Calculated properties

We ran r2SCAN+rVV10 with HSE06 band edges on AgInSe2(101) with a TiRe(110) overlayer, coincidence cell 2 (remark: this method failed a lab check: a barrier's change between two metals on one substrate) and found that its n-type Schottky barrier is -0.216 eV and its p-type Schottky barrier is 1.10 eV.

We ran r²SCAN on Ga3InO6 [P-1, No. 2] and found that its ∂Eg/∂p is 45.9 meV/GPa, its calculated band gap volume deformation potential is -7.46 eV, its calculated direct band gap deformation potential ∂Eg,dir/∂ln V is -7.56 eV and its bulk modulus is 163 GPa.

When LiNi5P [P4/mmm, No. 123] (+3% [110] uniaxial strain) is calculated with PET-OMat-S (machine-learned potential), the strain energy is 4.981 meV/atom and the uniaxial stress (tension positive) is 4.443 GPa.

We ran r2SCAN+rVV10 on CuDyBaTe3 [Cmcm, No. 63] (300 K) and found that its lattice thermal conductivity along the a axis is 2.5 W/(m K), its lattice contribution to the b-axis thermal conductivity is 1.0 W/(m K) and its lattice thermal conductivity along the c axis is 1.3 W/(m K).